r2SCAN+rVV10 run on Li₂MgB₂ [No. 166] finished: mass density = 1.47 g/cm3, formation energy with respect to competing phases = 50 meV/atom, E_coh = 3.67 eV atom⁻¹, D(EF) = 0.21 per eV per atom
DFT-r2SCAN run on Li2HfP2 [P-3m1] finished: mass density = 5.04 g/cm3, formation energy with respect to competing phases = -51 meV/atom, E_coh = 4.33 eV atom⁻¹, D(EF) = 0.024 per eV per atom
r2SCAN+rVV10 run on RbAlAs₂ [No. 136] finished: mass density = 3.95 g/cm3, formation energy with respect to competing phases = 12 meV/atom, E_coh = 3.28 eV atom⁻¹
r2SCAN+U run on Na₃CuFe₂O₆ [No. 166] finished: mass density = 4.47 g/cm3, formation energy with respect to competing phases = 43 meV/atom
DFT-r2SCAN run on SiCF₂ [No. 156] finished: mass density = 2.52 g/cm3, formation energy with respect to competing phases = 750 meV/atom, E_coh = 4.95 eV atom⁻¹
DFT-r2SCAN run on KCrO₂ [No. 194] finished: mass density = 4.29 g/cm3, E_coh = 4.66 eV atom⁻¹
DFT-r2SCAN run on LiCaAlN2 [P21/c] finished: mass density = 2.98 g/cm3, formation energy with respect to competing phases = -24 meV/atom, E_coh = 4.59 eV atom⁻¹
r2SCAN+rVV10 run on Cs₂LiInCl₆ [No. 164] finished: mass density = 3.59 g/cm3, formation energy with respect to competing phases = -15 meV/atom, E_coh = 3.41 eV atom⁻¹
DFT-r2SCAN run on Ni₄Rh₃Pt [No. 21] finished: mass density = 12.15 g/cm3, formation energy with respect to competing phases = 30 meV/atom, E_coh = 5.09 eV atom⁻¹, D(EF) = 1.06 per eV per atom
DFT-r2SCAN run on HoNi₄P₂ [No. 136] finished: mass density = 8.69 g/cm3, formation energy with respect to competing phases = 3 meV/atom, D(EF) = 0.70 per eV per atom
r2SCAN+U run on Be₂CrF₆ [No. 87] finished: mass density = 2.35 g/cm3, formation energy with respect to competing phases = 67 meV/atom
DFT-r2SCAN run on LiTbMg₄ [No. 216] finished: mass density = 2.91 g/cm3, formation energy with respect to competing phases = 110 meV/atom, D(EF) = 0.82 per eV per atom
DFT-r2SCAN run on half-Heusler LiZnSb finished: mass density = 5.05 g/cm3, formation energy with respect to competing phases = 10 meV/atom, E_coh = 2.31 eV atom⁻¹ [measured: LiZnSb (GaGeLi type, P63mc): density = 5.222 g/cm³]
DFT-r2SCAN run on LaCuSi [No. 194] finished: mass density = 5.93 g/cm3, formation energy with respect to competing phases = -41 meV/atom, E_coh = 4.83 eV atom⁻¹, D(EF) = 0.29 per eV per atom
DFT-r2SCAN run on La₃S₃Cl [No. 161] finished: mass density = 5.23 g/cm3, formation energy with respect to competing phases = 132 meV/atom, E_coh = 5.53 eV atom⁻¹, D(EF) = 0.75 per eV per atom
DFT-r2SCAN run on LiTaWO₆ [No. 146] finished: mass density = 7.46 g/cm3, E_coh = 6.49 eV atom⁻¹
DFT-PBE run on Sr₃TaAs₃O [No. 160] finished: mass density = 5.42 g/cm3, formation energy with respect to competing phases = 140 meV/atom, E_coh = 4.46 eV atom⁻¹
DFT-PBE run on CaSiO₃ [No. 140] finished: mass density = 4.11 g/cm3, formation energy with respect to competing phases = 242 meV/atom, E_coh = 5.94 eV atom⁻¹ [measured: CaSiO3 (wollastonite, P-1): density = 2.8 g/cm³]
DFT-r2SCAN run on SrMgAl [No. 62] finished: mass density = 2.66 g/cm3, formation energy with respect to competing phases = 47 meV/atom, E_coh = 2.52 eV atom⁻¹, D(EF) = 0.75 per eV per atom
DFT-r2SCAN run on LiCo3S4 [I-42m] finished: mass density = 3.60 g/cm3, formation energy with respect to competing phases = 84 meV/atom, E_coh = 4.07 eV atom⁻¹, D(EF) = 0.33 per eV per atom
DFT-r2SCAN run on Li2CuTaO4 [P2/c] finished: mass density = 6.75 g/cm3, formation energy with respect to competing phases = 139 meV/atom, E_coh = 5.51 eV atom⁻¹
r2SCAN+rVV10 run on PdPtSnO6 [R3] finished: mass density = 8.08 g/cm3, formation energy with respect to competing phases = 104 meV/atom, E_coh = 4.40 eV atom⁻¹
DFT-r2SCAN run on MgIrGa [No. 62] finished: mass density = 10.44 g/cm3, E_coh = 4.32 eV atom⁻¹, D(EF) = 0.13 per eV per atom
DFT-r2SCAN run on TiMn₃P₂ [No. 31] finished: mass density = 5.97 g/cm3, E_coh = 4.32 eV atom⁻¹, D(EF) = 0.489 per eV per atom